First-principles data

GGA-PBEsol run on LiFe₃Al₄ (I4/mmm) finished: unit cell volume (Z = 2) = 189.6 Å³
r²SCAN run on Ba2LiO2Br (R-3m) finished: unit cell volume (hexagonal axes, 18 atoms) = 464.2 Å³
r²SCAN run on Rb₃YBr₆ (R3̄) finished: unit cell volume (hexagonal axes) = 1238 Å³, number of formula units Z = 3
GGA-PBEsol run on YPd2Ag4 (I4/mmm) finished: unit cell volume = 248.6 Å³, number of atoms in the cell = 14, volume per atom = 17.76 Å³
r2SCAN+U run on CaCu3Fe2Sb2O12 (Pn-3) finished: unit cell volume = 423.6 Å³, number of atoms in the cell = 40
PET-MAD-S 1.6+D3(BJ) (machine-learned potential) run on double perovskite Sr₂AlTaO₆ finished: unit cell volume = 467.8 Å³, number of atoms in the cell = 40
vdW-DF run on Tl₃InS₄ (I422) finished: unit cell volume (Z = 2) = 479.6 Å³
r²SCAN run on CdFe₂Te₄ (I4̄) finished: unit cell volume (Z = 2) = 446.7 Å³, volume per atom = 31.91 Å³
GGA-PBE run on Cs2WF4Cl2 (P4/mmm) finished: unit cell volume (9 atoms) = 218.2 Å³, volume per atom = 24.24 Å³
r2SCAN+rVV10 run on C3H6CrN2O6 (P21/m) finished: unit cell volume (Z = 2) = 357.9 Å³, volume per atom = 9.942 Å³
r²SCAN run on BaZrNbSe₅ (P1̄) finished: unit cell volume = 1745 Å³, number of formula units Z = 8, volume per atom = 27.26 Å³
HSE run on HfS2 (Pnma) finished: unit cell volume (Z = 4) = 212.3 Å³
r²SCAN run on K₂TiN₂ (Ibam) finished: unit cell volume (Z = 4) = 368.4 Å³
r²SCAN run on Sc₂Ti₃B₁₀ (P6/mmm) finished: unit cell volume (Z = 1) = 136.3 Å³
r²SCAN run on Cu₃SiO₃ (P1) finished: unit cell volume = 877.1 Å³, number of formula units Z = 10
r2SCAN+rVV10 run on LiLaS₂ (R3̄m) finished: unit cell volume (hexagonal axes) = 362.2 Å³, number of formula units Z = 3
r²SCAN run on Cd(SCN)₂ (Pnnm) finished: unit cell volume (Z = 2) = 292.9 Å³
r²SCAN run on Sr2RhO4 (I41/acd) finished: unit cell volume (56 atoms) = 766.6 Å³
TPSS run on Ta₃NbHf₂C₆ (P3m1) finished: unit cell volume (12 atoms) = 139.4 Å³
r²SCAN run on YBi₂TcO₈ (C2/m) finished: unit cell volume (Z = 4) = 706.6 Å³
PET-OMat-S (machine-learned potential) run on SnGe₆S₅Te₂ (Imm2) finished: unit cell volume = 677.6 Å³, number of formula units Z = 2, volume per atom = 24.20 Å³
GGA-PBEsol run on Mg₃SiTe (Pm3̄m) finished: unit cell volume (5 atoms) = 124.8 Å³, volume per atom = 24.95 Å³
HSE run on ZnWN2 (P63/mmc) finished: unit cell volume (Z = 2) = 78.09 Å³, volume per atom = 9.761 Å³
MACE-MPA-0 (machine-learned potential) run on Zn4AlGa3O10 (Fmm2) finished: unit cell volume = 792.9 Å³, number of formula units Z = 4